Calculated properties

With SCAN+rVV10, we obtain for ZrSn3S4Se4 (P3m1) a heat of formation of -0.69 eV per atom.
Calculations on the monoclinic Na<sub>2</sub>TeO<sub>3</sub> (001) surface (P2<sub>1</sub>/c) (top layer O (out of NaO<sub>2</sub>), then Te (out of TeO), O (out of TeO), NaO (out of NaO<sub>2</sub>), Na, Na, NaO<sub>2</sub>, TeO, TeO, NaO<sub>2</sub> and Na) with r²SCAN yield a displacement of surface oxygen atoms away from the middle of the slab of -0.25 Å.
With HSE06 + SOC, we obtain for electrons in CaGeO3 wollastonite (P-1) a highest power factor normalised by the relaxation time at room temperature of 2.8 ×10¹⁰ W/(m K² s), a highest power factor normalised by the relaxation time at 600 K of 7.7 ×10¹⁰ W/(m K² s) and a highest power factor normalised by the relaxation time at 900 K of 14 ×10¹⁰ W/(m K² s).
With r2SCAN+U, we obtain for PrCuO3 (Pnma) a compression modulus of 161 GPa.
Calculations on monoclinic Cu<sub>2</sub>ZnSnSeTe<sub>3</sub> (Cm) with r2SCAN+D3(BJ)-ATM yield a mean atomic volume of 26.8 A^3/atom.
With r²SCAN, we obtain for rhombohedral ScHf<sub>3</sub>Al<sub>8</sub> (R3m) a D(E<sub>F</sub>) of 0.37 per eV per atom.
Calculations on tetragonal La<sub>2</sub>Pd<sub>4</sub>CuSi<sub>3</sub> (P-4m2) with r²SCAN yield a Cu 3d PDOS per atom integrated over occupied states of 9.7, a centre of gravity of the occupied Cu 3d states with respect to the Fermi energy of -2.69 eV, a Si 3p PDOS per atom integrated over occupied states of 2.9 and a centre of gravity of the occupied Si 3p states with respect to the Fermi energy of -3.10 eV.
Calculations on a Hf dopant on a La site (13-fold site) in tetragonal La<sub>3</sub>Zn<sub>2</sub> (I4/mmm) (1 out of 15) with HSE yield an average DOS within approximately ±0.4 eV of the Fermi level of 0.750 states/eV per atom.